DFT results

## SrPdCuGe2 (I-4m2), external pressure of 12 GPa
HSE06 results
lowest zone-center optical phonon frequency (negative if imaginary): 63.44 cm⁻¹